Computed values

Q: What does r2SCAN give for PtB (platinum monoboride) (#164)?
A: The Drude plasma frequency is 3.3 eV, the root-mean-square Fermi velocity is 0.74 ×10⁶ m/s, the N_↑(EF) + N_↓(EF) is 0.09 per eV per atom, the electron-phonon coupling parameter λep is 0.11, the λtr is 0.12 and the λtr-weighted median phonon energy is 10 meV.

Q: What does r2SCAN shifted to the HSE06 gap give for Rb2K3AtO6 (C2/m)?
A: The long-wavelength limit of the optical refractive index n∞ is 1.76, the ion-clamped dielectric constant is 3.11, the refractive index at a wavelength of 589 nm is 1.82, the birefringence in the long-wavelength limit is 0.015, the birefringence at a wavelength of 589 nm is 0.020 and the direct absorption edge (α = 1 μm⁻¹) is 3.14 eV.

Task: estimate the Boltzmann equation in PET-OMat, on a structure that the potential relaxed and DFT didn't result for AlMoO3 (#160) (temperature: 300) (remark: without scattering by spins).
Answer: κph,b (300 K, MLIP + BTE) 60.77 W/m-K and MLIP-based BTE lattice thermal conductivity along c at 300 K 36.95 W/m-K

Q: What does r2SCAN give for ZnSi23 (#223)?
A: The bulk modulus B is 82 GPa.